SmCuO2 [R-3m]; DFT-r2SCAN; distance to the next valence band: 0.00 eV
Al3Y2 [No. 64]; DFT-r2SCAN; volume: 22.8 Å³ per atom
AlPd5Te [No. 123]; DFT-r2SCAN; states at the Fermi level: 0.46 per eV per atom
C12H11CuIN3S2 [No. 2]; r²SCAN+rVV10; field gradient Vzz (Cu): -4.36 ×10²¹ V/m²; field gradient's asymmetry (Cu): 0.66; quadrupole coupling size (Cu): 23.2 MHz; highest NQR line (Cu): 12.4 MHz; field gradient Vzz (I): 30.4 ×10²¹ V/m²; field gradient's asymmetry (I): 0.37
SnHf3Cd4O12 [No. 2]; BEEF-vdW; calculated smallest direct gap: 2.308 eV
Ti2CrRh [P4/mmm], neutral Ti vacancy, 32-atom cell; DFT-r2SCAN; mean outward shift of the defect site's first shell of neighbours: -0.001 Å; largest shift of a host atom: 0.087 Å
ZnGeSe2 [No. 156]; DFT-HSE06; calculated least direct gap: 1.87 eV; calculated band gap with spin-orbit coupling: 1.58 eV
Mg5TeSe4 [No. 156], at 300 K; r²SCAN+rVV10; lattice thermal conductivity: 10 W/(m K); isotopically pure lattice thermal conductivity: 11 W/(m K); lattice thermal conductivity in 100 nm grains: 5.7 W/(m K); lattice thermal diffusivity: 7.1 mm²/s; isochoric heat capacity: 1.40 MJ/(m³ K); heat capacity weighted anharmonic linewidth percent of frequency: 0.85